{"formula": "NbV2Pt", "sg": "P42/mmc, no. 131", "xc": "DFT-r2SCAN", "remark": "The state that began with all its spins parallel has moments of quite other sizes, and lies 61 meV per spin above this order in r2SCAN, which is far less than in the model. So its spins don't follow the model, and none of these values can be relied on", "asymptotic Curie temperature [K]": -743}
{"formula": "VMnSi", "sg": "P-62m, no. 189", "xc": "DFT-r2SCAN", "asymptotic Curie temperature [K]": -1060}